DFT results

[r2SCAN+U] spinel manganese ferrite: unit cell volume = 621.0 Å³, number of atoms in the cell = 56
[r2SCAN+rVV10] AgCeSTe [R-3m, rhombohedral]: unit cell volume (hexagonal axes, 24 atoms) = 651.1 Å³
[r2SCAN] Al₂OY₆ [Fm-3m, cubic]: unit cell volume = 875.2 Å³, number of atoms in the cell = 36
[r2SCAN+rVV10] S₁₄Se₁₀Te₆W₁₅ [P-6, hexagonal]: unit cell volume = 949.5 Å³, number of atoms in the cell = 45
[SevenNet-l3i5 (machine-learned potential)] C₂GaTa₄Zn [P-6m2, hexagonal]: unit cell volume = 114.8 Å³, number of formula units Z = 1
[PBE] AlCdSi₂Sr [P3m1, trigonal]: unit cell volume = 121.5 Å³, number of formula units Z = 1
[SevenNet-l3i5 (machine-learned potential)] Mo₂W [Fd-3m, cubic]: unit cell volume (Z = 8) = 398.4 Å³
[r2SCAN+rVV10] nickel indium sulfide (NiIn₂S₄) [C2/m, monoclinic]: unit cell volume (Z = 2) = 311.9 Å³